* SrPd2Cd2 (I4/mmm, tetragonal): DFT (r2SCAN) volume of the conventional unit cell 234.6 Å³, number of formula units Z 2
* Mg3GaN (Pm-3m): DFT (r2SCAN) conventional cell volume 77.25 Å³, number of atoms in the cell 5, volume per atom 15.45 Å³